Calculations on monoclinic ThPo2Br2 (C2/m) with r2SCAN+rVV10 (remark: without LO-TO splitting) yield a highest zone-center phonon frequency of 167 cm-1. Calculations on tetragonal LaPtGa2Si (I4mm) with DFT-r2SCAN yield a bulk modulus of 102 GPa. Calculations on a tetragonal Sn(101)/cubic Rb2Te(111) stack with r2SCAN+rVV10 yield a shortest distance across of 3.05 Å and an interface dipole of 2.06 eV. Calculations on tetragonal Cr3GeN (P-4m2) with DFT-r2SCAN yield a mean Bader basin volume (Cr) of 10.9 Å³, a mean Bader basin volume (Ge) of 20.7 Å³ and a mean Bader basin volume (N) of 9.9 Å³. With r2SCAN+SOC, we obtain for tetragonal Mg3MnN2O (P4/mmm) a net magnetic moment of 0.5 μB/atom. With r2SCAN+rVV10, we obtain for monoclinic Sr6Te3SeS2(010) (C2/m) (top layer Sr2TeS, then Sr2TeSe, from the bulk band edges) a surface ionization energy of 4.5 eV. Calculations on La3Ag2Zn (P4/mmm) with DFT-r2SCAN yield a nearest neighbours (La–Zn) of 3.23 Å and a nearest neighbours (La–Ag) of 3.31 Å. Calculations on CaB2C2 (I4/mcm) with DFT-r2SCAN yield a mean longitudinal polar phonon of 77 meV. Calculations on tetragonal Bi2ThO4I2 (I4/mmm) with DD-r2SCANH with spin-orbit coupling yield an excess of the least direct gap over the band gap by DD-r2SCANH of 0.13 eV. Calculations on K3Ag2Br7 (I4/mmm) with DFT-HSE06 yield a calculated band gap of 0.0 eV. With evGW0@r2SCAN, we obtain for Cu3AgGa2Al2Te8 (C2) a calculated band gap of 0.9 eV. Calculations on cubic Ra2LaPO6 (Fm-3m) with DFT-PBEsol yield a calculated band gap of 4.4 eV. With r2SCAN+rVV10 shifted to the HSE06 gap, we obtain for monoclinic CsNaPaS3 (P2_1/m) a calculated onset above band gap of 0.08 eV, an onset of direct absorption at 10 per μm of 2.26 eV, a direct absorption at 589 nm of 0.00 per μm and an efficiency of an ideal solar cell 0.5 μm thick by direct absorption of 15.7 %. Calculations on orthorhombic HoPt2Si(010) (Pnma) (top layer HoSi, then Pt) with DFT-r2SCAN yield a work function of 3.3 eV. Calculations on trigonal Ca3Ga3Si2SbO14 (P321) (under biaxial strain of +3% in the (0001) plane) with DFT-r2SCAN yield a mean electron effective mass of 0.44 m_e. With r2SCAN+rVV10, we obtain for triclinic HfTaSe4 (P-1) a lattice constant a of 3.606 Å, a lattice constant b of 6.273 Å, a lattice constant c of 7.209 Å, a density of 7.931 g/cm³, a mean distance to the nearest neighbour of 2.613 Å and a mean distance from Hf to its 6 nearest neighbours of 2.651 Å. Calculations on Ni(NH3)4(NO2)2 (C2/m) with r2SCAN+U+rVV10 yield a formation energy of -0.5 eV/atom. Calculations on SrCeO3 (Pnma) with DFT-r2SCAN yield an electronic permittivity of 4.76, an ionic permittivity of 22.6, a refractive index of 2.18, a birefringence of 0.021, a reflectance below the gap of 0.138 and an electronic polarisability of 10.6 Å³ per formula unit. With DFT-r2SCAN, we obtain for hexagonal Cs3Al2F9 (P6_3/mmc) (T/K = 300) a cubic forces at classical thermal displacements percent of harmonic of 19, a four phonon percent of heat carrying phonons scattering of 15 and a tunnelling percent of conductivity of 22. Calculations on NiRhIr (Imm2) with DFT-r2SCAN yield an interband ε2 (3 eV) of 15 and an interband ε2 (5 eV) of 4.8. Calculations on orthorhombic CuPtSnS4 (Imma) with DFT-r2SCAN yield a unscreened plasma energy of free electrons of 2.91 eV, a least unscreened plasma energy over polarisations of 2.48 eV, a lowest plasmon of 1.18 eV, a width of clear window above plasmon of 0.00 eV, a sunlight absorbed by an opaque piece of 64 % and a daylight through a 10 nm film of 40 %. With r2SCAN+rVV10, we obtain for AgGaTeSe (Cc) an isochoric specific heat at 298 K of 0.249 J/(g K). Calculations on LaNi2AsP (P4/nmm) with DFT-r2SCAN yield a bulk modulus of 133 GPa. With HISS, we obtain for tetragonal NbPd2Cu (P4/mmm) (remark: doubtful: it relaxed to a cell whose proportions differ from the given one's by over 8%) a calculated band gap of 0.0 eV.